DFT results

When hexagonal ZnIn$_{2}$S$_{4}$ in P6$_{3}$mc, No. 186 is calculated with r²SCAN+rVV10, the formation energy is -0.76 eV/atom.
We ran r²SCAN on tetragonal Ba$_{2}$Au$_{3}$Sn$_{4}$Ge in P$\bar{4}$m2, No. 115 and found that its states at the Fermi level per eV per atom of its element (Ba 5d) is 0.42, its states at the Fermi level per eV per atom of its element (Au 5d) is 0.13, its states at the Fermi level per eV per atom of its element (Sn 5s) is 0.070, its states at the Fermi level per eV per atom of its element (Sn 5p) is 0.54, its states at the Fermi level per eV per atom of its element (Ge 4s) is 0.049 and its states at the Fermi level per eV per atom of its element (Ge 4p) is 0.31.
We ran r²SCAN on orthorhombic MnCoAs(001) surface in Pnma, No. 62 (terminated by Mn over As) and found that its work function is 4.25 eV.
We ran r²SCAN on DyAs in Fm-3m and found that its states at the Fermi level per eV per atom of its element (Dy 5d) is 0.085, its states at the Fermi level per eV per atom of its element (As 4s) is 0.00 and its states at the Fermi level per eV per atom of its element (As 4p) is 0.077.
We ran r²SCAN on BeCdSn2P4 in I-4 and found that its powder d is 52.0 pm/V, its largest d with pump and harmonic polarised alike is 71.0 pm/V and its Miller ratio is 0.064 pm/V.
When Ba2CeAg2Se5 in C2/m is calculated with r²SCAN+rVV10 shifted to the HSE06 gap, the calculated onset above band gap is 0.42 eV, the onset of direct absorption at 10 per μm is 2.13 eV, the direct absorption at 589 nm is 7.3 per μm and the efficiency of an ideal solar cell 0.5 μm thick by direct absorption is 21.3 %.
When the XeIF$_{7}$(110) [I4/m]/Ca$_{2}$ZnN$_{2}$(001) [I4/mmm] interface, coincidence cell 2 is calculated with r²SCAN+rVV10 with HSE06 band edges, the valence offset (film less substrate) is -0.646 eV and the conduction offset (film less substrate) is 2.45 eV.
We ran vdW-DF3-opt2 on hexagonal BCl$_{3}$ in P6$_{3}$/m, No. 176 (at 3 gigapascals) and found that its lowest optical phonon at the zone centre (negative if imaginary) is 70.96 cm⁻¹.
We ran r²SCAN on hexagonal ZrTa$_{2}$B$_{6}$(11$\bar{2}$6) surface in P6/mmm, No. 191 and found that its surface energy is 2.22 J/m2.
We ran r²SCAN on trigonal Ba$_{7}$Nb$_{4}$MoO$_{20}$ in P3m1, No. 156 and found that its hole mass (in the ab plane) is 3.3 m_e.
When tetragonal KCuF$_{2}$ in I$\bar{4}$2d, No. 122 is calculated with HSE (remark: without LO-TO splitting), the highest zone-center phonon is 347 cm-1.
We ran r²SCAN+U on monoclinic BaGdFe$_{4}$O$_{7}$ in P2$_{1}$, No. 4 and found that its shear modulus is 33 GPa and its Young's modulus is 90 GPa.
We ran HSE on a defect pair of F at the O position and La at the Hf position in zircon-type HfSiO$_{4}$ and found that its binding energy (positive if they attract) (F_O(+1) + La_Hf(0) → F_O–La_Hf(+1)) is 0.40 eV and its binding energy (positive if they attract) (F_O(+1) + La_Hf(-1) → F_O–La_Hf(0)) is 0.66 eV.
We ran r²SCAN on trigonal TlBiCr$_{2}$O$_{8}$ in P$\bar{3}$, No. 147 and found that its bulk modulus is 15 GPa.
When tetragonal AgMg$_{2}$InSe$_{4}$ in I$\bar{4}$2m, No. 121 is calculated with r²SCAN+rVV10, the highest phonon frequency is 316 cm-1, the highest longitudinal phonon frequency at gamma is 316 cm-1, the mean phonon frequency is 158 cm-1, the Debye temperature of the mean phonon frequency is 303 K, the widest phonon gap is 36 cm-1 and the zero point energy is 29.4 meV/atom.
When tetragonal MgPt$_{2}$Al(110) surface in P4/mmm, No. 123 (8.2-Å-thick slab) is calculated with PET-OMat-S (machine-learned potential), the surface energy is 1.33 J/m2.